Simulation summary

HSE06 gives hydrogen at an interstitial site (H_i) in tetragonal HgLiCsTe2 (space group I-4m2) (remark: further charges may be stable) a transition level (+/−) above E_v of 1.43 eV and a transition level (+/−) below E_c of 0.08 eV.